Na3CeAc2Se6 in C2/m by r²SCAN+rVV10 -> net magnetization 0.0 μB per atom